CeAuCd in P-62m by r2SCAN => net magnetic moment 1.21 μB/formula unit
FeAgMgF₆ in P321, No. 150 by r2SCAN (remark: another spin order may be lower) => net magnetic moment 5.00 μB/formula unit